Computed values

crystal	symmetry	method	result
NaLa(CO3)2	No. 26	r²SCAN	electric field gradient V_zz at Na 1.11 ×10²¹ V/m²; η of the EFG at Na 0.89; magnitude of C_Q(Na) 2.79 MHz; frequency of the uppermost Na NQR line 1.57 MHz; electric field gradient V_zz at La 1.27 ×10²¹ V/m²; η of the EFG at La 0.11
Ti4AgIn3	No. 139	r²SCAN	electric field gradient V_zz at Ti -0.99 ×10²¹ V/m²; η of the EFG at Ti 0.88; magnitude of C_Q(Ti) 5.93 MHz; frequency of the uppermost Ti NQR line 1.17 MHz; electric field gradient V_zz at Ag -9.20 ×10²¹ V/m²; η of the EFG at Ag 0.00
Ti2VRh9	No. 123	r²SCAN	electric field gradient V_zz at Ti 0.12 ×10²¹ V/m²; η of the EFG at Ti 0.00; magnitude of C_Q(Ti) 0.693 MHz; frequency of the uppermost Ti NQR line 0.149 MHz; electric field gradient V_zz at V -0.12 ×10²¹ V/m²; η of the EFG at V 0.00
CsNaWF6	No. 163	r²SCAN+U	electric field gradient V_zz at Cs -8.62 ×10²¹ V/m²; η of the EFG at Cs 0.00; magnitude of C_Q(Cs) 0.715 MHz; frequency of the uppermost Cs NQR line 0.153 MHz; electric field gradient V_zz at Na 0.41 ×10²¹ V/m²; η of the EFG at Na 0.00